DFT results

Q: What does r2SCAN give for NiAs-type NiTe (space group P63/mmc)?
A: The ρ is 8.36 g/cm^3, the formation energy with respect to competing phases is 46 meV per atom, the atomization energy per atom is 3.61 eV per atom and the DOS at the Fermi level is 0.62 per eV per atom.
In experiments on it, the density is 8.47 g/cm³ (imgreite, calculated from X-ray cell) and the cohesive energy is 660 kJ/mol (heats of formation).

Q: What does r2SCAN+rVV10 give for amorphous Si oxynitride with 37% N (remark: a learned potential made the glass)?
A: The mass density is 2.62 g/cm^3.

Task: estimate the r2SCAN+rVV10 result for Zn3Al2Te6 (space group R3).
Answer: ρ 5.15 g/cm^3, formation energy with respect to competing phases 19 meV per atom and atomization energy per atom 3.03 eV per atom

Task: estimate the r2SCAN result for Ta$_2$CoB$_2$ (space group Immm).
Answer: ρ 13.43 g/cm^3, mean distance to the closest neighbouring atom 2.148 angstrom, cell parameter a 3.234 angstrom, b-axis length 4.662 angstrom, lattice parameter c 7.257 angstrom and average distance from the Ta site to its 15 nearest neighbors 2.680 angstrom

Task: estimate the r2SCAN result for Na$_3$CePu$_2$S$_6$ (space group C2/m).
Answer: ρ 5.08 g/cm^3

Q: What does r2SCAN+rVV10 give for a-Ta$_2$O$_5$-ZrO$_2$-SiO$_2$ (42.9 mol% Ta$_2$O$_5$ and 11.4 mol% SiO$_2$, balance ZrO$_2$) (remark: a learned potential made the glass)?
A: The mass density is 6.560 g/cm^3, the elastic modulus (E) is 98.915 GPa, the ⟨CN_cation⟩ is 5.750, the average bond length is 1.999 angstrom and the energy of formation from the elements is -3.196 eV per atom.

Q: What does r2SCAN give for Zr$_7$Te (space group Fm$\bar{3}$m)?
A: The ρ is 7.04 g/cm^3, the formation energy with respect to competing phases is 108 meV per atom, the atomization energy per atom is 5.43 eV per atom and the DOS at the Fermi level is 0.98 per eV per atom.

Task: estimate the r2SCAN+rVV10 result for Zr6TlAl6C9Sb2 (space group P-3m1).
Answer: ρ 5.99 g/cm^3, formation energy with respect to competing phases 67 meV per atom, atomization energy per atom 6.23 eV per atom and DOS at the Fermi level 0.22 per eV per atom